DFT results

Crystal & Space group & System & Theory & Remark & Result \\
\hline
Ti2RuGe2 & P4/mbm & - & r2SCAN & - & minimum Ru–Ge interatomic distance 2.45 Å; minimum Ti–Ge interatomic distance 2.59 Å \\
palladium & - & - & r2SCAN & - & electron-phonon coupling constant λ 0.381; electronic mean free path ℓ at 300 K 7.798 nm \\
Ag2MgO4 & I41/a & - & r2SCAN & - & formation energy -0.85 eV/atom \\
Li2Si & #166 & - & r2SCAN & - & real part of the dielectric constant at a wavelength of 633 nm 2.3; imaginary part of the dielectric constant at a wavelength of 633 nm 2.8 \\
chromium(VI) oxide & #40 & - & r2SCAN & - & total (electronic + ionic) dielectric constant 6.0 \\
NpFeZnO6 & #163 & - & r²SCAN+U & - & average volume per atom 11.5 Å^3/atom \\
Al2GaPtBa & #107 & - & r2SCAN & - & unscreened plasma energy of the conduction electrons 4.77 eV; minimum unscreened plasma energy over polarizations 4.43 eV; lowest plasmon energy 12.21 eV; negative of the ratio of the real to the imaginary part of the permittivity at 633 nm 0.41; solar-weighted absorptance of an optically thick sample 37 %; luminous transmittance T_lum for a 10 nm thin film 28 % \\
AlPt6Sr2B & #166 & - & r2SCAN & - & unscreened plasma energy of the conduction electrons 3.63 eV; minimum unscreened plasma energy over polarizations 2.69 eV; lowest plasmon energy 12.64 eV; negative of the ratio of the real to the imaginary part of the permittivity at 633 nm 0.02; solar-weighted absorptance of an optically thick sample 46 %; luminous transmittance T_lum for a 10 nm thin film 25 % \\
Sc3AsSe2 & #15 & spin-orbit: if heavy & r2SCAN & - & minimum over directions of the phonon-limited resistivity ρ at 300 K (r2SCAN, with SOC correction if any) 21.63 micro-ohm cm; ρ_max/ρ_min over directions (r2SCAN, SOC-corrected where applicable) 1.64; Ziman resistivity ρe-ph at T = 77 K (r²SCAN plus SOC correction, if any) 3.54 micro-ohm cm; phonon-limited TCR at 300 K (r2SCAN, including any SOC correction) 0.370 % per K; Drude momentum relaxation time of electrons at 300 K in r2SCAN, with any spin-orbit coupling correction included 10.0 fs; r2SCAN plasma energy including any spin-orbit correction 4.29 eV \\
Rb8Ge4Sb4O3S13I4 & #1 & - & r²SCAN+rVV10 & - & density ρ 3.65 g/cm3; formation energy ΔEcp relative to the most competing phases 125 meV/atom; E_coh 3.44 eV/atom \\
InZnTi6 & #187 & - & r2SCAN & - & density ρ 5.60 g/cm3; formation energy ΔEcp relative to the most competing phases 42 meV/atom; E_coh 4.12 eV/atom; Fermi-level density of states 0.65 per eV per atom \\
Zn2K3F8 & #166 & - & r2SCAN & - & magnetization 0.056 T; spin polarization at EF -100 % \\
CrCo2Ir & Cmcm & - & r2SCAN & - & C44 114 GPa; C55 99.3 GPa; C66 112 GPa \\
Ti2ON2 & #1 & - & r2SCAN & - & modulus of rigidity 115 GPa; modulus of elasticity in tension 295 GPa \\
Au2AgCa3 & #65 & - & r2SCAN & - & density of states at the Fermi level with spin-orbit coupling 0.60 per eV per atom \\
Ga5B3N7As & #156 & - & r²SCAN+rVV10 & - & computed energy band gap 0.00 eV \\
ordered Sn0.25Ge0.75O2 & #5 & point defect Ga_Ge (site 2 of 2), 1 out of 6 & PBEsol+D3(BJ) & doubtful: it includes the strain energy of another functional's geometry & substitutional energy 2.06 eV \\
NaGdAs2O7 & C2 & - & r2SCAN & - & number of electrons in occupied 4p states per As atom 1.2; mean energy of the filled arsenic 4p states measured from the valence band edge -4.30 eV; number of electrons in occupied 2p states per O atom 5.0; mean energy of the filled oxygen 2p states measured from the valence band edge -1.92 eV \\
CoScO3 & Pnma & - & r²SCAN+U shifted to the HSE06 gap & - & n (E ∥ a, λ = 589 nm) 2.51; real part of the refractive index for E ∥ b at 589 nm 2.46; index of refraction for c-polarized light (589 nm) 2.45 \\
ScTlF6 & #148 & +3.6% strain applied along the [0001] axis & r2SCAN & doubtful: two programs disagree under PBEsol & lowest zone-center optical phonon frequency (negative if imaginary) 99.59 1/cm; Δn (ne − no) 0.054 \\
ordered CdSe0.2S0.8 & #160 & point defect H_i & HSE06 & - & (+/0) CTL above the VBM 1.69 eV; (+/0) CTL below the CBM 0.02 eV \\
ordered InCl0.6I0.4 (1 0 0) & #12 & 19.0 Å slab & PBEsol & - & surface energy γ 0.03 J/m2 \\
AuSr2As & #225 & - & r²SCAN+SOC & The undoped crystal's own electrons and holes change the coefficient by 10 μV/K or more up to 10¹⁸ per cm³ at 600 K and up to 10¹⁹ at 900 K, and the second set's often at heavier doping and lower temperature too. Those values hang on the gap, and on giving electrons and holes the same relaxation time. r2SCAN usually makes a gap too narrow. HSE06 gives these bands a gap of 0.72 eV & thermopower of the undoped material at 600 K assuming DOS-proportional scattering 50 μV/K; thermopower of the undoped material at 900 K assuming DOS-proportional scattering 32 μV/K \\
Au2Ca3Sb2 & #12 & - & r²SCAN+rVV10 & - & density of states at the Fermi level with spin-orbit coupling 0.32 per eV per atom \\
baddeleyite-type lutetium oxyfluoride & - & - & r²SCAN shifted to the HSE06 gap & - & index of refraction for 589 nm light polarized perpendicular to the bc-plane 1.74; index of refraction for c-polarized light (589 nm) 1.80; real part of the refractive index for E ∥ b at 589 nm 1.81 \\
SnMgGeO5 & #15 & - & r2SCAN & - & minimum Ge–O interatomic distance 1.75 Å; minimum Mg–O interatomic distance 2.02 Å; minimum Sn–O interatomic distance 2.02 Å \\
zinc pyrovanadate (0 1 -1) & #2 & outermost layer O, subsurface 2 O, from the bulk band edges & HSE06 & - & E_vac − E_VBM 8.20 eV \\
AuInPd2 & P4/mmm & - & MS2 & doubtful & avg. Fermi velocity vF 8.373 10⁵ m/s \\
Ga6AgSr & #123 & - & r2SCAN & - & Sr-4d N(EF) per eV per Sr atom 0.29; Ag-4d N(EF) per eV per Ag atom 0.037; Ga-4s N(EF) per eV per Ga atom 0.055; Ga-4p N(EF) per eV per Ga atom 0.22 \\
amorphous silicon-nitrogen (45 at.% Si and 55 at.% N, 2.443 g/cm3) & - & - & r²SCAN with HSE06's shift & a learned potential made the glass; this method failed a lab check: refractive index & RI at 633 nm 1.989 \\
YBr2Cl & #12 & - & r²SCAN+rVV10 & - & conduction-band effective mass 1.50 m_e \\
BiBa2SbO6 & #148 & - & r2SCAN & - & number of electrons in occupied 5p states per Ba atom 5.9; mean energy of the filled barium 5p states measured from the valence band edge -11.68 eV; number of electrons in occupied 6s states per Bi atom 1.7; mean energy of the filled bismuth 6s states measured from the valence band edge -8.14 eV; number of electrons in occupied 6p states per Bi atom 1.3; mean energy of the filled bismuth 6p states measured from the valence band edge -4.70 eV \\